Calculated properties

| compound | space group | system | functional | result |
|---|---|---|---|---|
| ZrNbN$_2$ | #123 | +1.12% shear deformation between [110] and [001] | HSE06 hybrid DFT | min. optical phonon freq. at Γ (imag. as negative) 138.1 cm⁻¹ |
| HfWSi2C4 | P3m1 | - | DFT (PBEsol) | min. optical phonon freq. at Γ (imag. as negative) 50.45 cm⁻¹ |
| ordered Rb$_{0.5}$Li$_{0.5}$Br | #71 | at 4.5 gigapascals | DFT (PBEsol) | min. optical phonon freq. at Γ (imag. as negative) 49.25 cm⁻¹; direction-averaged optical dielectric constant 3.111; n$_{avg}$ (long-wavelength limit, mean over directions) 1.764 |
| Sr$_2$Bi$_2$O$_7$ | #74 | (010) in-plane biaxial strain of -1% | DFT (PBEsol) | min. optical phonon freq. at Γ (imag. as negative) 33.13 cm⁻¹ |
| MgCdPbZnSe$_4$ | #82 | [110] axis strained uniaxially by +1% | DFT (PBEsol) | min. optical phonon freq. at Γ (imag. as negative) 38.44 cm⁻¹; direction-averaged optical dielectric constant 7.200; n$_{avg}$ (long-wavelength limit, mean over directions) 2.683 |
| PtGe3S4Se2Te2 | P1 | - | r2SCAN+D3(BJ) | min. optical phonon freq. at Γ (imag. as negative) 75.65 cm⁻¹ |
| orthorhombic antimony(III) selenide | - | (010) in-plane biaxial strain of -2% | r2SCAN+D3(BJ) | min. optical phonon freq. at Γ (imag. as negative) 19.17 cm⁻¹ |
| Rb2SnTeO6 | R3 | on the lattice of K2SnTeO6 | r2SCAN meta-GGA | min. optical phonon freq. at Γ (imag. as negative) 114.4 cm⁻¹; direction-averaged optical dielectric constant 3.136; n$_{avg}$ (long-wavelength limit, mean over directions) 1.771; signed birefringence (n$_ε$ − n$_ω$) -0.126 |
| CoPtSe4 | P2/m | -1.5% uniaxial strain along [010] | rVV10 | min. optical phonon freq. at Γ (imag. as negative) 106.4 cm⁻¹ |
| BaAu$_2$SnTe$_4$ | #23 | - | MACE-MPA-0 (machine-learned potential) | min. optical phonon freq. at Γ (imag. as negative) 19.69 cm⁻¹ |
| ordered In$_{0.75}$Ga$_{0.25}$ | #221 | - | DFT (PBEsol) | min. optical phonon freq. at Γ (imag. as negative) 55.23 cm⁻¹ |
| Ba$_2$SrMg | #216 | - | DFT (PBEsol) | min. optical phonon freq. at Γ (imag. as negative) 68.81 cm⁻¹ |
| sodium tetrathiophosphate (Na$_3$PS$_4$) | #31 | lattice fixed to that of Ag$_3$PS$_4$ | HSE06 hybrid DFT | min. optical phonon freq. at Γ (imag. as negative) 53.73 cm⁻¹ |
| Ge$_3$Sn$_6$C | #160 | - | DFT (PBEsol) | min. optical phonon freq. at Γ (imag. as negative) 26.00 cm⁻¹ |
| Hf2VMo2 | R-3m | - | HISS | min. optical phonon freq. at Γ (imag. as negative) 117.4 cm⁻¹ |
| ordered Ga$_{0.2}$Sc$_{0.8}$N | #87 | - | SevenNet-l3i5 (machine-learned potential) | min. optical phonon freq. at Γ (imag. as negative) 63.26 cm⁻¹ |
| BaSrBiSbO$_6$ | #8 | - | r2SCAN meta-GGA | min. optical phonon freq. at Γ (imag. as negative) 35.56 cm⁻¹; direction-averaged optical dielectric constant 4.769; n$_{avg}$ (long-wavelength limit, mean over directions) 2.184 |
| ordered Zn$_{0.25}$Hg$_{0.75}$S | #38 | - | DFT (PBEsol) | min. optical phonon freq. at Γ (imag. as negative) 19.65 cm⁻¹ |
| InAl$_3$P$_2$As$_2$ | #160 | (0001) in-plane biaxial strain of +2% | DFT (PBEsol) | min. optical phonon freq. at Γ (imag. as negative) 51.50 cm⁻¹; direction-averaged optical dielectric constant 9.775; n$_{avg}$ (long-wavelength limit, mean over directions) 3.127 |
| Hg$_4$Zn$_2$S$_3$Se$_3$ | #156 | - | r2SCAN meta-GGA | min. optical phonon freq. at Γ (imag. as negative) 15.43 cm⁻¹ |
| PdCu$_2$Te$_6$ | #162 | - | SevenNet-0 (machine-learned potential) | min. optical phonon freq. at Γ (imag. as negative) 11.90 cm⁻¹ |
| La$_3$AuS$_6$ | #2 | - | PET-OMat-S (machine-learned potential) | min. optical phonon freq. at Γ (imag. as negative) 25.68 cm⁻¹ |
| IrAg$_5$ | #65 | - | PET-OMat-S (machine-learned potential) | min. optical phonon freq. at Γ (imag. as negative) 94.32 cm⁻¹ |
| ThCdNAs | R-3m | +1.5% uniaxial strain along [11-20] | HSE06 hybrid DFT | min. optical phonon freq. at Γ (imag. as negative) 63.20 cm⁻¹ |